First-principles data

1. MnInCrS4 (Imma): r²SCAN number of electrons in occupied 3d states per Mn atom 5.3, centre of gravity of the occupied Mn 3d states with respect to the top of the valence band -2.58 eV, number of electrons in occupied 5s states per In atom 0.9, centre of gravity of the occupied In 5s states with respect to the top of the valence band -6.33 eV, number of electrons in occupied 5p states per In atom 1.6, number of electrons in occupied 3d states per Cr atom 4.6
2. FeGa4Al (No. 140): r²SCAN number of electrons in occupied 3d states per Fe atom 6.9, DOS-weighted average of E − EF over occupied Fe 3d states -2.18 eV, number of electrons in occupied 4s states per Ga atom 1.1, DOS-weighted average of E − EF over occupied Ga 4s states -6.11 eV, number of electrons in occupied 4p states per Ga atom 2.0, DOS-weighted average of E − EF over occupied Ga 4p states -3.92 eV
3. Zr3ZnAl3Ge2 (No. 189): r²SCAN number of electrons in occupied 4d states per Zr atom 3.3, DOS-weighted average of E − EF over occupied Zr 4d states -2.53 eV, number of electrons in occupied 3d states per Zn atom 9.9, DOS-weighted average of E − EF over occupied Zn 3d states -8.53 eV, number of electrons in occupied 3p states per Al atom 2.3, DOS-weighted average of E − EF over occupied Al 3p states -4.28 eV
4. lanthanum tungsten nitride (LaWN3) (No. 26): r²SCAN number of electrons in occupied 2p states per N atom 4.0, centre of gravity of the occupied N 2p states with respect to the top of the valence band -3.04 eV
5. Y3RhIr2Zn3 (No. 189): r²SCAN number of electrons in occupied 4d states per Y atom 2.2, DOS-weighted average of E − EF over occupied Y 4d states -2.83 eV, number of electrons in occupied 4d states per Rh atom 8.8, DOS-weighted average of E − EF over occupied Rh 4d states -2.30 eV, number of electrons in occupied 5d states per Ir atom 8.3, DOS-weighted average of E − EF over occupied Ir 5d states -2.51 eV
6. C16H20Cl2CuN8O6 (No. 2): r²SCAN+rVV10 number of electrons in occupied 3d states per Cu atom 9.3, centre of gravity of the occupied Cu 3d states with respect to the top of the valence band -2.09 eV, number of electrons in occupied 2p states per C atom 2.4, centre of gravity of the occupied C 2p states with respect to the top of the valence band -5.84 eV, number of electrons in occupied 2p states per O atom 4.7, centre of gravity of the occupied O 2p states with respect to the top of the valence band -3.65 eV
7. Sc2HfZn3 (No. 123): r²SCAN number of electrons in occupied 3d states per Sc atom 2.1, DOS-weighted average of E − EF over occupied Sc 3d states -1.59 eV, number of electrons in occupied 5d states per Hf atom 3.6, DOS-weighted average of E − EF over occupied Hf 5d states -1.91 eV, number of electrons in occupied 3d states per Zn atom 9.9, DOS-weighted average of E − EF over occupied Zn 3d states -7.29 eV
8. C10H8N6Se2Zn (No. 64): r²SCAN+rVV10 number of electrons in occupied 1s states per H atom 0.6, centre of gravity of the occupied H 1s states with respect to the top of the valence band -6.34 eV, number of electrons in occupied 4p states per Se atom 4.3, centre of gravity of the occupied Se 4p states with respect to the top of the valence band -1.24 eV
9. K3TlBr4 (No. 139): r²SCAN+rVV10 number of electrons in occupied 3p states per K atom 6.0, centre of gravity of the occupied K 3p states with respect to the top of the valence band -12.78 eV, number of electrons in occupied 6s states per Tl atom 1.9, centre of gravity of the occupied Tl 6s states with respect to the top of the valence band -3.78 eV, number of electrons in occupied 6p states per Tl atom 0.9, number of electrons in occupied 4p states per Br atom 5.7
10. La15Mg4Al (P4/mmm): r²SCAN number of electrons in occupied 5d states per La atom 2.4, DOS-weighted average of E − EF over occupied La 5d states -1.01 eV, number of electrons in occupied 4f states per La atom 0.1, DOS-weighted average of E − EF over occupied La 4f states -0.65 eV, number of electrons in occupied 3p states per Al atom 2.1, DOS-weighted average of E − EF over occupied Al 3p states -1.29 eV
11. Ti3Nb2Ge3 (No. 193): r²SCAN number of electrons in occupied 4p states per Ge atom 3.1, DOS-weighted average of E − EF over occupied Ge 4p states -3.37 eV
12. C3H12Li2N6O7S (No. 15): r²SCAN+rVV10 number of electrons in occupied 1s states per H atom 0.5, centre of gravity of the occupied H 1s states with respect to the top of the valence band -7.13 eV, number of electrons in occupied 3p states per S atom 1.2, centre of gravity of the occupied S 3p states with respect to the top of the valence band -5.89 eV
13. Sr2Ga3Al5 (P-4m2): r²SCAN number of electrons in occupied 4s states per Ga atom 1.1, DOS-weighted average of E − EF over occupied Ga 4s states -6.90 eV, number of electrons in occupied 4p states per Ga atom 2.4, DOS-weighted average of E − EF over occupied Ga 4p states -3.30 eV, number of electrons in occupied 3p states per Al atom 2.3, DOS-weighted average of E − EF over occupied Al 3p states -3.34 eV
14. NaTl(SeO4)2 (C2/m): r²SCAN number of electrons in occupied 2p states per O atom 4.9, centre of gravity of the occupied O 2p states with respect to the top of the valence band -2.23 eV
15. BiCrNbO6 (No. 35): r²SCAN+U number of electrons in occupied 6s states per Bi atom 1.4, centre of gravity of the occupied Bi 6s states with respect to the top of the valence band -8.84 eV, number of electrons in occupied 6p states per Bi atom 1.1, centre of gravity of the occupied Bi 6p states with respect to the top of the valence band -5.21 eV, number of electrons in occupied 3d states per Cr atom 4.0, centre of gravity of the occupied Cr 3d states with respect to the top of the valence band -2.69 eV
16. Tl4SnSe3 (No. 140): r²SCAN+rVV10 number of electrons in occupied 4p states per Se atom 4.5, DOS-weighted average of E − EF over occupied Se 4p states -2.48 eV
17. NaLuMo2O8 (No. 82): r²SCAN number of electrons in occupied 2p states per O atom 4.8, centre of gravity of the occupied O 2p states with respect to the top of the valence band -2.20 eV
18. Sc2MgCu2Au2Al (No. 115): r²SCAN number of electrons in occupied 3d states per Sc atom 2.1, DOS-weighted average of E − EF over occupied Sc 3d states -2.27 eV, number of electrons in occupied 3d states per Cu atom 9.8, DOS-weighted average of E − EF over occupied Cu 3d states -3.11 eV, number of electrons in occupied 5d states per Au atom 9.6, DOS-weighted average of E − EF over occupied Au 5d states -5.46 eV
19. La4NiFe3O12 (No. 2): r²SCAN+U number of electrons in occupied 5d states per La atom 1.1, DOS-weighted average of E − EF over occupied La 5d states -3.43 eV, number of electrons in occupied 4f states per La atom 0.2, DOS-weighted average of E − EF over occupied La 4f states -2.53 eV, number of electrons in occupied 3d states per Ni atom 8.1, DOS-weighted average of E − EF over occupied Ni 3d states -3.64 eV
20. BaCeInBr6 (P-31c): r²SCAN+U number of electrons in occupied 5p states per Ba atom 6.0, centre of gravity of the occupied Ba 5p states with respect to the top of the valence band -12.45 eV, number of electrons in occupied 5d states per Ce atom 1.6, number of electrons in occupied 4f states per Ce atom 1.2, centre of gravity of the occupied Ce 4f states with respect to the top of the valence band -0.12 eV, number of electrons in occupied 5s states per In atom 2.0
21. KGe3SbO9 (P-6c2): r²SCAN number of electrons in occupied 5s states per Sb atom 0.6, centre of gravity of the occupied Sb 5s states with respect to the top of the valence band -8.19 eV, number of electrons in occupied 5p states per Sb atom 1.1, centre of gravity of the occupied Sb 5p states with respect to the top of the valence band -4.67 eV, number of electrons in occupied 2p states per O atom 5.1, centre of gravity of the occupied O 2p states with respect to the top of the valence band -2.15 eV
22. K3Pr2HoTe6 (C2/m): r²SCAN+rVV10 number of electrons in occupied 3p states per K atom 6.0, centre of gravity of the occupied K 3p states with respect to the top of the valence band -13.67 eV, number of electrons in occupied 5d states per Pr atom 1.9, number of electrons in occupied 5d states per Ho atom 1.8, number of electrons in occupied 5s states per Te atom 1.7, centre of gravity of the occupied Te 5s states with respect to the top of the valence band -10.00 eV
23. Ac2CdOsO8 (No. 2): r²SCAN number of electrons in occupied 4d states per Cd atom 9.8, centre of gravity of the occupied Cd 4d states with respect to the top of the valence band -6.95 eV, number of electrons in occupied 6d states per Ac atom 1.1, centre of gravity of the occupied Ac 6d states with respect to the top of the valence band -2.58 eV, number of electrons in occupied 5f states per Ac atom 0.4, centre of gravity of the occupied Ac 5f states with respect to the top of the valence band -2.01 eV
24. TaMo2 (P-3m1): r²SCAN number of electrons in occupied 5d states per Ta atom 3.9, DOS-weighted average of E − EF over occupied Ta 5d states -2.31 eV, number of electrons in occupied 4d states per Mo atom 5.2, DOS-weighted average of E − EF over occupied Mo 4d states -2.36 eV
25. Zr2Rh3Zn (P-3m1): r²SCAN number of electrons in occupied 4d states per Zr atom 2.9, DOS-weighted average of E − EF over occupied Zr 4d states -3.35 eV, number of electrons in occupied 4d states per Rh atom 8.4, DOS-weighted average of E − EF over occupied Rh 4d states -3.22 eV, number of electrons in occupied 3d states per Zn atom 10, DOS-weighted average of E − EF over occupied Zn 3d states -7.43 eV
26. Sr2GdWO6 (No. 12): r²SCAN+U number of electrons in occupied 5d states per Gd atom 1.3, centre of gravity of the occupied Gd 5d states with respect to the top of the valence band -4.61 eV, number of electrons in occupied 4f states per Gd atom 7.1, centre of gravity of the occupied Gd 4f states with respect to the top of the valence band -3.87 eV, number of electrons in occupied 5d states per W atom 3.2, centre of gravity of the occupied W 5d states with respect to the top of the valence band -5.26 eV
27. Ba4O3F2 (C2/m): r²SCAN number of electrons in occupied 5p states per Ba atom 5.9, centre of gravity of the occupied Ba 5p states with respect to the top of the valence band -10.95 eV, number of electrons in occupied 2p states per O atom 5.5, centre of gravity of the occupied O 2p states with respect to the top of the valence band -0.60 eV, number of electrons in occupied 2p states per F atom 5.8, centre of gravity of the occupied F 2p states with respect to the top of the valence band -4.02 eV
28. C9H13ClN2O2 (No. 2): r²SCAN+rVV10 number of electrons in occupied 2p states per N atom 3.6, centre of gravity of the occupied N 2p states with respect to the top of the valence band -6.30 eV, number of electrons in occupied 3p states per Cl atom 5.7, centre of gravity of the occupied Cl 3p states with respect to the top of the valence band -1.85 eV
29. Y6MnSb2 (No. 189): r²SCAN+rVV10 number of electrons in occupied 5p states per Sb atom 3.9, DOS-weighted average of E − EF over occupied Sb 5p states -3.26 eV
30. YMg2Cu2 (No. 139): r²SCAN number of electrons in occupied 4d states per Y atom 2.3, DOS-weighted average of E − EF over occupied Y 4d states -1.88 eV, number of electrons in occupied 3d states per Cu atom 9.8, DOS-weighted average of E − EF over occupied Cu 3d states -3.16 eV
31. Zr6NbIn5 (No. 65): r²SCAN number of electrons in occupied 5p states per In atom 2.3, DOS-weighted average of E − EF over occupied In 5p states -2.53 eV
32. Sr2PdZn3Ge4 (P-4m2): r²SCAN number of electrons in occupied 4d states per Pd atom 9.4, DOS-weighted average of E − EF over occupied Pd 4d states -3.17 eV, number of electrons in occupied 3d states per Zn atom 9.9, DOS-weighted average of E − EF over occupied Zn 3d states -7.62 eV, number of electrons in occupied 4s states per Ge atom 1.7, DOS-weighted average of E − EF over occupied Ge 4s states -8.46 eV